Simulation summary

Crystal & Symmetry & Theory & Remark & Result \\
\hline
Br6FeHgRb2 & C2/m, #12 & r²SCAN+U+rVV10 & - & volume of the unit cell (20 atoms) 618.4 Å³; volume per atom 30.92 Å³ \\
stannite ZnAg$_{2}$SnTe$_{4}$ & - & r2SCAN meta-GGA & - & conventional cell volume (16 atoms) 515.1 Å³ \\
TiMo$_{2}$Al & Ama2, no. 40 & r2SCAN meta-GGA & - & cell volume V (16 atoms) 246.8 Å³ \\
Hg$_{2}$STe & P4/mmm, no. 123 & CHGNet 0.3.0 (machine-learned potential) & doubtful: it relaxed to a cell whose proportions differ from the given one's by over 8% & unit cell volume 108.4 Å³; number of formula units Z 1; volume per atom 27.11 Å³ \\
Y4PN3 & Pm-3m & DFT-LDA & - & volume of the unit cell (8 atoms) 127.3 Å³ \\
C$_{9}$H$_{11}$N$_{3}$O$_{3}$S$_{2}$ & P$\bar{1}$, no. 2 & r²SCAN+rVV10 & - & unit-cell volume 537.6 Å³; number of formula units Z 2 \\
CoRu$_{2}$PdGe$_{4}$ & Pm, no. 6 & DFT (PBEsol) & - & unit-cell volume 114.8 Å³; number of formula units Z 1 \\
cubic Laves phase PrPt$_{2}$ & - & LAK & - & cell volume V 493.9 Å³; number of formula units Z 8 \\
RuPt2CuAl2 & P-4m2 & PET-MAD-S 1.6 (machine-learned potential) & - & cell volume V (6 atoms) 100.6 Å³ \\
Be$_{3}$ZnSe$_{3}$Te & Pm, no. 6 & HSE06 hybrid DFT & - & unit cell volume 158.5 Å³; number of formula units Z 1 \\
Ni$_{3}$In$_{2}$Sb & P$\bar{6}$m2, no. 187 & r2SCAN meta-GGA & - & cell volume V (Z = 1) 102.4 Å³ \\
NiCu$_{3}$ & Cmmm, no. 65 & PET-OMat-S (machine-learned potential) & - & volume of the unit cell 91.76 Å³; number of atoms in the cell 8; volume per atom 11.47 Å³ \\
Nb$_{3}$WMo$_{3}$ & Fmm2, no. 42 & MACE-MPA-0 (machine-learned potential) & - & cell volume V 468.9 Å³; number of formula units Z 4; volume per atom 16.75 Å³ \\
zinc-blende GaN & - & DFT (PBEsol) & - & volume of the conventional unit cell (8 atoms) 91.04 Å³; volume per atom 11.38 Å³ \\
Ge & - & LAK & - & volume of the conventional unit cell (8 atoms) 194.3 Å³; volume per atom 24.29 Å³ \\
Li$_{2}$TaSbO$_{6}$ & R$\bar{3}$, no. 148 & MACE-MPA-0 (machine-learned potential) & - & volume of the unit cell (hexagonal axes) 327.1 Å³; number of atoms in the cell 30 \\
Al$_{6}$PAs$_{2}$Sb$_{3}$ & P3m1, no. 156 & r²SCAN+D4 & - & unit cell volume (12 atoms) 304.5 Å³ \\
Cd$_{6}$Te$_{3}$S$_{2}$Se & Cm, no. 8 & Stillinger-Weber (force field) & - & conventional cell volume (Z = 2) 710.6 Å³; volume per atom 29.61 Å³ \\
Y$_{2}$RuZn & P4/mmm, no. 123 & r2SCAN meta-GGA & - & unit-cell volume 84.84 Å³; number of atoms in the cell 4 \\
Cu$_{2}$Al$_{2}$Te$_{3}$Se & C2, no. 5 & HSE06 hybrid DFT & - & unit cell volume 418.4 Å³; number of formula units Z 2; volume per atom 26.15 Å³ \\
Ti$_{3}$Mo$_{2}$Al & P4/mmm, no. 123 & r2SCAN meta-GGA & - & cell volume V (Z = 1) 95.99 Å³; volume per atom 16.00 Å³ \\
c-BP & - & DFT (PBEsol) & - & cell volume (8 atoms) 92.50 Å³ \\
Nb4MoC2N3 & P-6m2 & r²SCAN+SOC & - & volume of the unit cell 108.7 Å³; number of atoms in the cell 10; volume per atom 10.87 Å³ \\
CdZnS2 & P-6m2 & DFT-LDA & - & unit cell volume 186.1 Å³; number of atoms in the cell 8; volume per atom 23.26 Å³ \\